Task: estimate the r2SCAN meta-GGA result for Cr5Rh6Al (Immm).
Answer: electrons per atom (filled shells, Cr 3d) 4.9, band centre from the Fermi level (filled shells, Cr 3d) -1.99 eV, electrons per atom (filled shells, Rh 4d) 8.3, band centre from the Fermi level (filled shells, Rh 4d) -2.86 eV, electrons per atom (filled shells, Al 3p) 2.2 and band centre from the Fermi level (filled shells, Al 3p) -3.72 eV

Task: estimate the r2SCAN+U result for Mg30ZnCoO32 (P4/mmm).
Answer: electrons per atom (filled shells, Zn 3d) 9.9, band centre from the valence band top (filled shells, Zn 3d) -4.69 eV, electrons per atom (filled shells, Co 3d) 7.2, band centre from the valence band top (filled shells, Co 3d) -2.30 eV, electrons per atom (filled shells, O 2p) 5.5 and band centre from the valence band top (filled shells, O 2p) -2.56 eV

Q: What does r2SCAN meta-GGA give for Fe2Pt9Ag (P4/mmm)?
A: The electrons per atom (filled shells, Fe 3d) is 6.4, the band centre from the Fermi level (filled shells, Fe 3d) is -4.16 eV, the electrons per atom (filled shells, Pt 5d) is 9.0, the band centre from the Fermi level (filled shells, Pt 5d) is -3.47 eV, the electrons per atom (filled shells, Ag 4d) is 9.8 and the band centre from the Fermi level (filled shells, Ag 4d) is -4.50 eV.

Task: estimate the r2SCAN meta-GGA result for Mn2InC (P63/mmc).
Answer: electrons per atom (filled shells, Mn 3d) 5.6, band centre from the Fermi level (filled shells, Mn 3d) -2.90 eV, electrons per atom (filled shells, In 5s) 1.1, band centre from the Fermi level (filled shells, In 5s) -6.36 eV, electrons per atom (filled shells, In 5p) 2.4 and band centre from the Fermi level (filled shells, In 5p) -4.01 eV

Q: What does r2SCAN meta-GGA give for LaAuGa (Imm2)?
A: The electrons per atom (filled shells, La 5d) is 2.1, the band centre from the Fermi level (filled shells, La 5d) is -2.67 eV, the electrons per atom (filled shells, La 4f) is 0.2, the band centre from the Fermi level (filled shells, La 4f) is -1.88 eV, the electrons per atom (filled shells, Au 5d) is 9.5 and the band centre from the Fermi level (filled shells, Au 5d) is -5.01 eV.

Q: What does r2SCAN+U give for Ni2PdO4 (Cmmm)?
A: The electrons per atom (filled shells, Ni 3d) is 8.2, the band centre from the valence band top (filled shells, Ni 3d) is -2.68 eV, the electrons per atom (filled shells, Pd 4d) is 7.9, the band centre from the valence band top (filled shells, Pd 4d) is -3.72 eV, the electrons per atom (filled shells, O 2p) is 5.0 and the band centre from the valence band top (filled shells, O 2p) is -3.20 eV.

Q: What does r2SCAN+rVV10 give for Tl2CaO2 (R-3m)?
A: The electrons per atom (filled shells, Tl 6s) is 1.6, the band centre from the valence band top (filled shells, Tl 6s) is -3.80 eV, the electrons per atom (filled shells, Tl 6p) is 1.0, the band centre from the valence band top (filled shells, Tl 6p) is -2.70 eV, the electrons per atom (filled shells, O 2p) is 5.1 and the band centre from the valence band top (filled shells, O 2p) is -1.76 eV.

Task: estimate the r2SCAN meta-GGA result for CuSb2 (Pnnm).
Answer: electrons per atom (filled shells, Cu 3d) 9.7, band centre from the Fermi level (filled shells, Cu 3d) -3.79 eV, electrons per atom (filled shells, Sb 5s) 1.8, band centre from the Fermi level (filled shells, Sb 5s) -9.23 eV, electrons per atom (filled shells, Sb 5p) 3.4 and band centre from the Fermi level (filled shells, Sb 5p) -3.15 eV